Calculated properties

Calculations on Y$_5$MgIn$_6$ [Immm] with DFT-r2SCAN yield a real part ε$_1$ of the complex permittivity for 633 nm light of 2.1 and an absorptive part ε$_2$ of the complex permittivity for 633 nm light of 21.

With DFT-r2SCAN, we obtain for BaHfWO6 [P-1] a D$_{calc}$ of 7.39 g cm⁻³, a decomposition energy ΔE$_d$ (compound minus competing phases) of 63 meV/atom and a cohesive energy E$_c$ of 6.83 eV per atom.

With r²SCAN+rVV10, we obtain for ZnInAlTe$_4$ [I$\bar{4}$] an elastic constant C$_{11}$ of 50.2 GPa, an elastic constant C$_{12}$ of 22.4 GPa, an elastic constant C$_{13}$ of 27.5 GPa, an elastic constant C$_{33}$ of 49.4 GPa, an elastic constant C$_{44}$ of 27.8 GPa and an elastic constant C$_{66}$ of 24.5 GPa.

Calculations on BaSrPt2Ge6 [Amm2] (-1% uniaxial strain along [001]) with DFT-PBEsol yield a DOS within ~0.2 eV of E$_F$ of 0.321 states/eV per atom, an energy difference ΔE with respect to the unstrained lattice of 0.663 meV/atom and a uniaxial tensile stress (negative in compression) of -1.065 GPa.

Calculations on Ag₂Sc₂US₆ (silver scandium uranium sulfide) [C2/m] with DFT-HSE06 yield a theoretical direct gap E$_g$^dir of 2.50 eV.

Calculations on H$_2$SeCl [P1] with rVV10 (remark: doubtful) yield a unit-cell edge length a of 3.991 Å and a unit-cell edge length b of 6.125 Å.

Calculations on BaSrTeSe [R3m] with r²SCAN+rVV10 yield a bulk-to-shear modulus ratio of 1.66, a longitudinal wave speed c$_L$ of 3.76 km s⁻¹, a shear sound velocity of 2.17 km s⁻¹, an average elastic wave velocity v$_m$ of 2.41 km s⁻¹, a Θ$_D$ of 217 K and a lower limit of lattice thermal conductivity of 0.41 W/(m·K).

With DFT-r2SCAN, we obtain for SrRu$_2$O$_8$ [C2/c] a strontium electric field gradient (V$_{zz}$) of -7.10 ×10²¹ V/m², a η$_Q$(Sr) of 0.23, a Sr quadrupolar coupling magnitude of 52.4 MHz, a highest Sr NQR frequency of 8.70 MHz, a ruthenium electric field gradient (V$_{zz}$) of 3.22 ×10²¹ V/m² and a η$_Q$(Ru) of 0.69.